At the r2SCAN+rVV10 level, GaN (101̄0) covered by Co (0001) (remark: this method failed its lab check) shows a work of separation (WoS) of 2.28 J m-2, an adhesion energy Wad (capped at twice the metal's surface energy) of 2.28 J m-2 and a wetting angle θ of 96 °.

At the r2SCAN+rVV10 level, NaCl (100) grown on CaCd₂Sb₂ (0001) shows a work of interfacial separation of 0.385 J m-2, a minimum atom–atom distance between film and substrate of 2.82 angstrom and an interface dipole Δ of -0.872 eV.